At the r²SCAN level, Nb₆Mn₆ZnGaSi₄ [P6̄2m] shows a shear elastic modulus of 96 GPa and an elastic modulus (E) of 238 GPa.
According to r²SCAN, Ca₂Ir₄Ge₃Si [P4̄m2] has an interband ε2 at 3 eV of 10 and an interband ε2 at 5 eV of 5.9.
At the HISS level, dimolybdenum nitride [R3̄m] shows a lowest q = 0 optical phonon frequency ν_opt (minus sign if imaginary) of 123.7 cm^-1.
According to r²SCAN+rVV10 with HSE06 band edges, Mg_{Cd} in MgCd₃Te₄ [Amm2] (at (0.5, 0.25, 0.25), Wyckoff 4e, for the growth condition that minimizes the defect's E_f) has an E_form at the VBM (q = 0) of 0.00 eV.
At the MVS level, TlBr₂I [P6₃/mmc] shows an orientationally averaged effective hole mass (harmonic average) of 1.524 m_0.
At the r²SCAN level, Ta₂CuRuNi₂Ga₂ [C222] shows a lowest q = 0 optical phonon frequency ν_opt (minus sign if imaginary) of 51.63 cm^-1.
At the MACE-MPA-0 (machine-learned potential) level, Ca₄Ir₂Rh₂AlGa [C2] shows a volume per atom of 20.8 A^3/atom.
At the r²SCAN shifted to the HSE06 gap level, EuLuF5 [C2/c] shows a direct absorption edge (α = 1 μm⁻¹) of 4.17 eV, a calculated offset of the absorption onset above the band gap of 0.55 eV, a direct absorption edge (α = 10 μm⁻¹) of 5.16 eV, an α at 589 nm (direct transitions only) of 0.00 per μm and an ideal solar cell efficiency for a 0.5 μm thick absorber with direct absorption only of 0.0 %.
According to r²SCAN, beryllium diboride [Cmcm] has a ρ of 2.21 g/cm^3, a decomposition energy (negative if stable) of -37 meV atom⁻¹, an energy of cohesion of 5.50 eV per atom and a DOS at the Fermi level of 0.08 per eV per atom. Measurements on BeB2 (phase not stated) find a density of 2.42 g/cm³ (theoretical density).
According to r²SCAN+rVV10, NaAg₂ScBr₆ [R3] has a volume per atom of 27.2 A^3/atom.
According to HSE, Al₂ZnGeO₆ [R3] has a lowest q = 0 optical phonon frequency ν_opt (minus sign if imaginary) of 137.3 cm^-1.
According to diffusion Monte Carlo on cohesion (with LDA's fixed nodes, against r²SCAN), Ca₁₀Si₃O₁₂(SO₄)₃F₂ [Pm] has a DMC correction to the cohesive energy of -0.07 eV per atom.